{"compound": "orthorhombic ThNH", "space_group": "Pnma, no. 62", "method": "DFT-r2SCAN", "total magnetic moment [μB per formula unit]": 0.00}
{"compound": "1T-Li2MnO2", "method": "mBJ", "remark": "other calculations of this phase find no net moment", "total spin moment [μB per formula unit]": 5.0}
{"compound": "orthorhombic Ba2In", "space_group": "Pnma, no. 62", "method": "DFT-r2SCAN", "remark": "the magnetic order is undecided", "magnetic moment per formula unit [μB]": 0.50}
{"compound": "hexagonal TbHg2", "space_group": "P6/mmm, no. 191", "method": "r²SCAN+D4", "remark": "4f moments left out; the magnetic order is undecided", "magnetic moment [μB per formula unit]": 0.22}